Calculated properties

| formula | case | method | WF [eV] |
|---|---|---|---|
| Nb3MoRu2 | (010) slab, film thickness ~13 Å, {110}-oriented with respect to the parent cubic axes, Rh in place of the outermost Ru | DFT-PBEsol | 4.46 |